According to r2SCAN+rVV10 shifted to the HSE06 gap, Tl₃Dy₂ErTe₆ (space group C2/m) has a refractive index n (λ → ∞) of 3.01, a high-frequency dielectric constant of 9.06, a real refractive index (589 nm) of 3.50, a birefringence Δn at long wavelengths of 0.077, a Δn(589 nm) of 0.077 and a threshold energy for direct absorption of 1 per micrometer of 2.37 eV.
According to r2SCAN+rVV10, BiN₂F₅ (space group Immm) has a high-frequency edge of the phonon DOS of 2414 1/cm, an average phonon frequency ⟨ω⟩ of 311 1/cm, a θ_D (from mean phonon frequency) of 597 K, a max. phononic bandgap width of 1784 1/cm, a zero-point vibrational energy (ZPVE) of 57.9 meV per atom and a c_V(298 K) of 0.504 J/(g K).
At the PBEsol+DMFT level, ScTiNi (space group P6̄2m) shows a largest long-lived d-shell local moment in the paramagnetic state of 0.190 μB, a max. d-shell μ_inst of 1.683 μB and an effective mass enhancement of 1.166.
At the r²SCAN level, La2AuGa12 (space group P4/nbm) shows a La-site V_zz of -0.67 ×10²¹ V/m², a size of the La NMR quadrupolar coupling C_Q of 3.36 MHz and a frequency of the uppermost La NQR line of 0.716 MHz.
According to r²SCAN, Ta₄W₃Ru (space group Im3̄m) has a cell volume per atom of 16.5 Å³ per atom.
At the r2SCAN+rVV10 level, KLiPbSe2 (space group C2/m) shows an electron effective mass of 0.31 m_0.
According to r2SCAN+U, Ti₂Si₂O₇(110) (space group C2/m) (terminated by 2 O, with Ti beneath) has a surface energy σ of 0.85 J/m².
According to PBEsol, the (221) surface of Li2AgAu (space group Fm-3m) has a surface energy σ of 0.89 J/m².